{"formula": "AuNb6Te", "sg": "Cmcm, No. 63", "xc": "r2SCAN", "formation energy [eV per atom]": -0.12}